* TiMnIrGe (F-43m): r²SCAN average volume per atom 13 A^3/atom
* Mg2HgTe3 (Cc): HSE06 computed band gap 2.1 eV